Formula & Symmetry & Functional & Result \\
\hline
Pd2AuAl3 & P4/mmm & HSE06 hybrid DFT & unit cell volume 88.92 Å³; number of atoms in the cell 6 \\
K$_{4}$Po$_{3}$ & R$\bar{3}$m, No. 166 & r²SCAN+rVV10 & cell volume V (hexagonal axes, 21 atoms) 959.3 Å³; volume per atom 45.68 Å³ \\
Fe10SnGe & C2/m & r2SCAN meta-GGA & cell volume V 302.2 Å³; number of formula units Z 2 \\
Y$_{4}$SeS$_{4}$ & P$\bar{1}$, No. 2 & r2SCAN meta-GGA & cell volume V (Z = 1) 219.2 Å³ \\
Sc$_{4}$TaTiCo$_{6}$ & I4/mmm, No. 139 & SevenNet-0 (machine-learned potential) & cell volume 355.3 Å³; number of atoms in the cell 24; volume per atom 14.80 Å³ \\
Tm$_{2}$CdS$_{4}$ thiospinel & - & DFT-LDA & conventional cell volume (56 atoms) 1294 Å³ \\
Hf3Co8Cu & R3m & MACE-MPA-0 (machine-learned potential) & cell volume V (hexagonal axes, Z = 3) 473.4 Å³ \\
Mn$_{2}$SiO$_{4}$ & Fd$\bar{3}$m, No. 227 & GGA-PBE & conventional cell volume 594.2 Å³; number of formula units Z 8 \\
Cu$_{2}$SiSeS$_{2}$ & Cmc2$_{1}$, No. 36 & HSE06+D3 & cell volume (24 atoms) 433.4 Å³ \\
RuFe & Pm$\bar{3}$m, No. 221 & vdW-DF-cx & volume of the unit cell 25.16 Å³; number of atoms in the cell 2 \\
BaLu$_{2}$Se$_{4}$ & Pnma, No. 62 & r2SCAN meta-GGA & unit cell volume 783.7 Å³; number of formula units Z 4; volume per atom 27.99 Å³ \\
cubic perovskite BaTiO$_{3}$ & - & PET-MAD-S 1.6 (machine-learned potential) & conventional cell volume (Z = 1) 63.70 Å³ \\